Calculated properties

When La6BiS12 (R-3) is calculated with r2SCAN, the conventional cell volume (hexagonal axes) is 1581 Å³ and the number of atoms in the cell is 57.
When monoclinic Ge1 N4 Si2 (P21/m) is calculated with PBE, the conventional cell volume (Z = 2) is 157.9 Å³.
When tetragonal Cs1 Mn1 Se2 (I-4m2) is calculated with PBEsol, the conventional cell volume is 230.0 Å³, the number of atoms in the cell is 8 and the volume per atom is 28.75 Å³.
We ran PBEsol on orthorhombic calcium metasilicate (Cmcm) and found that its conventional cell volume (20 atoms) is 186.4 Å³.
When hexagonal cesium manganese bromide (P63/mmc) is calculated with HSE06 (remark: not the ground state), the conventional cell volume (Z = 2) is 346.1 Å³.
We ran vdW-DF2 on alpha-CO (P213) and found that its conventional cell volume (Z = 4) is 164.8 Å³.
When monoclinic B2 Pb1 S3 Se1 (C2) is calculated with r2SCAN, the conventional cell volume (Z = 2) is 281.7 Å³.
When In3AlP3As (Pmm2) is calculated with vdW-DF3-opt1, the conventional cell volume is 199.3 Å³, the number of atoms in the cell is 8 and the volume per atom is 24.91 Å³.
We ran PBEsol on tetragonal Nb1 O5 Ta1 (I4mm) and found that its conventional cell volume is 262.3 Å³ and its number of atoms in the cell is 14.
We ran r2SCAN on monoclinic Ac2 F8 Ra1 (C2/m) and found that its conventional cell volume is 389.4 Å³ and its number of atoms in the cell is 22.
When trigonal O1 W3 (P-31c) is calculated with PBEsol, the conventional cell volume (Z = 4) is 214.5 Å³ and the volume per atom is 13.40 Å³.
We ran SevenNet-0 (machine-learned potential) on olivine-type LiCdPO4 and found that its conventional cell volume (28 atoms) is 338.1 Å³.
We ran PBE on CsCrAsPTe7 (P1) and found that its conventional cell volume (Z = 1) is 451.7 Å³.
When orthorhombic Al3 Pt3 Ti2 (Pmmn) is calculated with PET-OMAD-S (machine-learned potential), the conventional cell volume is 240.9 Å³, the number of formula units Z is 2 and the volume per atom is 15.06 Å³.
We ran r2SCAN on hexagonal As1 Co1 Pd1 (P-62m) and found that its conventional cell volume (Z = 3) is 120.4 Å³ and its volume per atom is 13.38 Å³.
When L12 Fe3Ni (Pm-3m) is calculated with EAM (force field), the conventional cell volume is 42.22 Å³ and the number of atoms in the cell is 4.
We ran r2SCAN+rVV10 on BaLa2MgO5 (I4/mcm) and found that its conventional cell volume (36 atoms) is 549.7 Å³ and its volume per atom is 15.27 Å³.
When HgP2 (P63/mmc) is calculated with PBEsol, the conventional cell volume is 129.3 Å³ and the number of atoms in the cell is 6.
When orthorhombic Cu1 Ge1 Y2 (Amm2) is calculated with r2SCAN, the conventional cell volume (8 atoms) is 180.6 Å³.
When Al3Au2Zn (P4/mmm) is calculated with PBEsol, the conventional cell volume (6 atoms) is 96.82 Å³ and the volume per atom is 16.14 Å³.
We ran r2SCAN on tetragonal Ca3 Hf1 O7 Ti1 (I4mm) and found that its conventional cell volume (24 atoms) is 311.8 Å³ and its volume per atom is 12.99 Å³.
When tetragonal Al1 Mn4 Si1 V2 (P4/mmm) is calculated with r2SCAN, the conventional cell volume is 107.8 Å³ and the number of formula units Z is 1.
When Hf3S5 (P-1) is calculated with r2SCAN+rVV10, the conventional cell volume is 658.6 Å³ and the number of atoms in the cell is 32.
When CuAu-I ordered InGaAs2 is calculated with PET-MAD-S 1.6+D3(BJ) (machine-learned potential), the conventional cell volume is 100.7 Å³ and the number of formula units Z is 1.